Formula	Symmetry	Functional	Result
Eu2BN2Cl	R-3m	DFT-r2SCAN	N_5d(EF) of Eu in states/(eV·Eu atom) 0.002; N_4f(EF) of Eu in states/(eV·Eu atom) 0.12; N_2p(EF) of B in states/(eV·B atom) 0.001; N_2p(EF) of N in states/(eV·N atom) 0.002; N_3p(EF) of Cl in states/(eV·Cl atom) 0.001
Ti4In3Al	P4/mmm	DFT-r2SCAN	N_3d(EF) of Ti in states/(eV·Ti atom) 1.03; N_5s(EF) of In in states/(eV·In atom) 0.010; N_5p(EF) of In in states/(eV·In atom) 0.14; N_3p(EF) of Al in states/(eV·Al atom) 0.13
SrAg	Cmcm	DFT-r2SCAN	N_4d(EF) of Sr in states/(eV·Sr atom) 0.73; N_4d(EF) of Ag in states/(eV·Ag atom) 0.028
Y6C2PS3	C2/m	DFT-r2SCAN	N_4d(EF) of Y in states/(eV·Y atom) 0.27; N_2p(EF) of C in states/(eV·C atom) 0.061; N_3p(EF) of P in states/(eV·P atom) 0.038; N_3p(EF) of S in states/(eV·S atom) 0.036
Pd3Pt2In2	C2/m	DFT-r2SCAN	N_4d(EF) of Pd in states/(eV·Pd atom) 0.30; N_5d(EF) of Pt in states/(eV·Pt atom) 0.36; N_5s(EF) of In in states/(eV·In atom) 0.074; N_5p(EF) of In in states/(eV·In atom) 0.27
YAu2Ga2	I4/mmm	DFT-r2SCAN	N_4d(EF) of Y in states/(eV·Y atom) 0.82; N_5d(EF) of Au in states/(eV·Au atom) 0.12; N_4s(EF) of Ga in states/(eV·Ga atom) 0.053; N_4p(EF) of Ga in states/(eV·Ga atom) 0.35
Ti4Sb2N	Pbam	DFT-r2SCAN	N_3d(EF) of Ti in states/(eV·Ti atom) 0.96; N_5s(EF) of Sb in states/(eV·Sb atom) 0.017; N_5p(EF) of Sb in states/(eV·Sb atom) 0.12; N_2p(EF) of N in states/(eV·N atom) 0.042
CoNi2Pt3	Cmmm	DFT-r2SCAN	N_3d(EF) of Co in states/(eV·Co atom) 0.93; N_3d(EF) of Ni in states/(eV·Ni atom) 1.37; N_5d(EF) of Pt in states/(eV·Pt atom) 0.48
Mg4MnPt5	P4/mmm	DFT-r2SCAN	N_3d(EF) of Mn in states/(eV·Mn atom) 0.20; N_5d(EF) of Pt in states/(eV·Pt atom) 0.12
Y4CuGa3	P4/mmm	DFT-r2SCAN	N_4d(EF) of Y in states/(eV·Y atom) 0.91; N_3d(EF) of Cu in states/(eV·Cu atom) 0.15; N_4s(EF) of Ga in states/(eV·Ga atom) 0.026; N_4p(EF) of Ga in states/(eV·Ga atom) 0.21
In4Sb3As	P-43m	r2SCAN+rVV10	N_5s(EF) of In in states/(eV·In atom) 0.00; N_5p(EF) of In in states/(eV·In atom) 0.00; N_5s(EF) of Sb in states/(eV·Sb atom) 0.00; N_5p(EF) of Sb in states/(eV·Sb atom) 0.003; N_4s(EF) of As in states/(eV·As atom) 0.00; N_4p(EF) of As in states/(eV·As atom) 0.002
Ir2InSi	P2/m	DFT-r2SCAN	N_5d(EF) of Ir in states/(eV·Ir atom) 0.19; N_5s(EF) of In in states/(eV·In atom) 0.032; N_5p(EF) of In in states/(eV·In atom) 0.13; N_3p(EF) of Si in states/(eV·Si atom) 0.089
Th2Ni17-type Y2Zn17	-	DFT-r2SCAN	N_4d(EF) of Y in states/(eV·Y atom) 0.75; N_3d(EF) of Zn in states/(eV·Zn atom) 0.006
Y2Mn2B2C	C2/m	DFT-r2SCAN	N_4d(EF) of Y in states/(eV·Y atom) 0.49; N_3d(EF) of Mn in states/(eV·Mn atom) 0.75; N_2p(EF) of B in states/(eV·B atom) 0.14; N_2p(EF) of C in states/(eV·C atom) 0.15
Mn2Co2Ir2GaAl	P-4m2	DFT-r2SCAN	N_3d(EF) of Mn in states/(eV·Mn atom) 0.30; N_3d(EF) of Co in states/(eV·Co atom) 0.30; N_5d(EF) of Ir in states/(eV·Ir atom) 0.28; N_4s(EF) of Ga in states/(eV·Ga atom) 0.021; N_4p(EF) of Ga in states/(eV·Ga atom) 0.17; N_3p(EF) of Al in states/(eV·Al atom) 0.16
Sc4CuC2Bi	P-6m2	DFT-r2SCAN	N_3d(EF) of Sc in states/(eV·Sc atom) 0.46; N_3d(EF) of Cu in states/(eV·Cu atom) 0.059; N_2p(EF) of C in states/(eV·C atom) 0.050; N_6s(EF) of Bi in states/(eV·Bi atom) 0.015; N_6p(EF) of Bi in states/(eV·Bi atom) 0.33
YNi2Ga3	P6/mmm	DFT-r2SCAN	N_4d(EF) of Y in states/(eV·Y atom) 0.51; N_3d(EF) of Ni in states/(eV·Ni atom) 0.54; N_4s(EF) of Ga in states/(eV·Ga atom) 0.020; N_4p(EF) of Ga in states/(eV·Ga atom) 0.27
Co2Rh7	P-31m	DFT-r2SCAN	N_3d(EF) of Co in states/(eV·Co atom) 1.04; N_4d(EF) of Rh in states/(eV·Rh atom) 0.97
BaPdGe2	Pmmn	DFT-r2SCAN	N_5d(EF) of Ba in states/(eV·Ba atom) 0.30; N_4d(EF) of Pd in states/(eV·Pd atom) 0.19; N_4s(EF) of Ge in states/(eV·Ge atom) 0.016; N_4p(EF) of Ge in states/(eV·Ge atom) 0.30
CaMgAu2Al	I-4m2	DFT-r2SCAN	N_3d(EF) of Ca in states/(eV·Ca atom) 0.58; N_5d(EF) of Au in states/(eV·Au atom) 0.082; N_3p(EF) of Al in states/(eV·Al atom) 0.68
Fe2ZnC	R3m	DFT-r2SCAN	N_3d(EF) of Fe in states/(eV·Fe atom) 0.44; N_3d(EF) of Zn in states/(eV·Zn atom) 0.006; N_2p(EF) of C in states/(eV·C atom) 0.081
CaAg10In2	Fmmm	DFT-r2SCAN	N_3d(EF) of Ca in states/(eV·Ca atom) 0.33; N_4d(EF) of Ag in states/(eV·Ag atom) 0.039; N_5s(EF) of In in states/(eV·In atom) 0.082; N_5p(EF) of In in states/(eV·In atom) 0.45
Y5Sc2	C2/c	DFT-r2SCAN	N_4d(EF) of Y in states/(eV·Y atom) 0.77; N_3d(EF) of Sc in states/(eV·Sc atom) 0.81
BaZr3N4	P63/mmc	DFT-r2SCAN	N_5d(EF) of Ba in states/(eV·Ba atom) 0.34; N_4d(EF) of Zr in states/(eV·Zr atom) 0.39; N_2p(EF) of N in states/(eV·N atom) 0.081
Pt9ZnSn2	P4/mmm	DFT-r2SCAN	N_5d(EF) of Pt in states/(eV·Pt atom) 0.69; N_3d(EF) of Zn in states/(eV·Zn atom) 0.007; N_5s(EF) of Sn in states/(eV·Sn atom) 0.048; N_5p(EF) of Sn in states/(eV·Sn atom) 0.061
Zr2Au3Ga	Fmmm	DFT-r2SCAN	N_4d(EF) of Zr in states/(eV·Zr atom) 0.84; N_5d(EF) of Au in states/(eV·Au atom) 0.086; N_4s(EF) of Ga in states/(eV·Ga atom) 0.041; N_4p(EF) of Ga in states/(eV·Ga atom) 0.37
TiW4	C2/m	DFT-r2SCAN	N_3d(EF) of Ti in states/(eV·Ti atom) 0.85; N_5d(EF) of W in states/(eV·W atom) 0.35
La2Zn7Ge	P-4m2	DFT-r2SCAN	N_5d(EF) of La in states/(eV·La atom) 0.98; N_4f(EF) of La in states/(eV·La atom) 0.091; N_3d(EF) of Zn in states/(eV·Zn atom) 0.010; N_4s(EF) of Ge in states/(eV·Ge atom) 0.024; N_4p(EF) of Ge in states/(eV·Ge atom) 0.31
LaRuPtGe2	P4/nmm	DFT-r2SCAN	N_5d(EF) of La in states/(eV·La atom) 0.46; N_4f(EF) of La in states/(eV·La atom) 0.086; N_4d(EF) of Ru in states/(eV·Ru atom) 0.42; N_5d(EF) of Pt in states/(eV·Pt atom) 0.24; N_4s(EF) of Ge in states/(eV·Ge atom) 0.057; N_4p(EF) of Ge in states/(eV·Ge atom) 0.33
Ta4Pd2N	Fd-3m	DFT-r2SCAN	N_5d(EF) of Ta in states/(eV·Ta atom) 0.67; N_4d(EF) of Pd in states/(eV·Pd atom) 0.31; N_2p(EF) of N in states/(eV·N atom) 0.076
Ta2Ru5SiB2	P4/mbm	DFT-r2SCAN	N_5d(EF) of Ta in states/(eV·Ta atom) 0.48; N_4d(EF) of Ru in states/(eV·Ru atom) 0.29; N_3p(EF) of Si in states/(eV·Si atom) 0.058; N_2p(EF) of B in states/(eV·B atom) 0.083
NiCu5Ga2	P4/mmm	DFT-r2SCAN	N_3d(EF) of Ni in states/(eV·Ni atom) 0.63; N_3d(EF) of Cu in states/(eV·Cu atom) 0.11; N_4s(EF) of Ga in states/(eV·Ga atom) 0.11; N_4p(EF) of Ga in states/(eV·Ga atom) 0.39